{"formula": "rhombohedral HfTa2VC3", "sg": "R3m, no. 160", "xc": "MACE-MPA-0 (machine-learned potential)", "unit cell volume (hexagonal axes, 21 atoms) [Å³]": 253.8}
{"formula": "cubic RbTlCl2", "sg": "Fm-3m, no. 225", "xc": "r²SCAN", "unit cell volume [Å³]": 469.1, "number of atoms in the cell": 16}
{"formula": "trigonal BaVRuO6", "sg": "P312, no. 149", "xc": "HSE06", "remark": "not the ground state", "unit cell volume [Å³]": 128.4, "number of atoms in the cell": 9, "volume per atom [Å³]": 14.27}
{"formula": "L12 Pt3Zn", "xc": "r²SCAN", "unit cell volume (4 atoms) [Å³]": 59.44}
{"formula": "rhombohedral Zn4SeTe3", "sg": "R3m, no. 160", "xc": "LDA", "unit cell volume (hexagonal axes) [Å³]": 622.7, "number of formula units Z": 3, "volume per atom [Å³]": 25.95}
{"formula": "KCdF2Br", "sg": "P4/mmm", "xc": "r²SCAN", "unit cell volume [Å³]": 109.1, "number of formula units Z": 1}
{"formula": "monoclinic AuInBr4", "sg": "C2/c, no. 15", "xc": "PBE", "unit cell volume (Z = 4) [Å³]": 895.7}
{"formula": "monoclinic Sr2ZnAl3", "sg": "Cm, no. 8", "xc": "PBEsol", "unit cell volume (12 atoms) [Å³]": 286.3}